Crystal & Symmetry & Method & Result \\
\hline
TlSbGe$_2$N$_4$ & I$\bar{4}$ & GGA-PBEsol & volume of the conventional unit cell 232.5 Å³; number of formula units Z 2; volume per atom 14.53 Å³ \\
MgGaP & P4/nmm & r²SCAN & volume of the conventional unit cell (6 atoms) 116.0 Å³ \\
Mg$_2$PbSnSe$_4$ & P2/m & PET-MAD-S 1.6 (machine-learned potential) & volume of the conventional unit cell 195.8 Å³; number of formula units Z 1 \\
Mo2SbAs3O12 & Pm & r²SCAN & volume of the conventional unit cell 252.0 Å³; number of formula units Z 1 \\